| formula | symmetry | system | method | result |
|---|---|---|---|---|
| Y2CoPdC | P4/mmm | - | PBEsol | density of states within about 0.2 eV of the Fermi level 0.476 states/eV per atom; shear modulus (Hill average) 58.95 GPa; Young's modulus (Hill average) 153.1 GPa; elastic constant C11 232.0 GPa; elastic constant C12 58.96 GPa; elastic constant C13 51.26 GPa |
| Ag4Cu3 | C2/m | (100) surface, 9.4 Å film | LDA | density of states within about 0.2 eV of the Fermi level 0.307 states/eV per atom |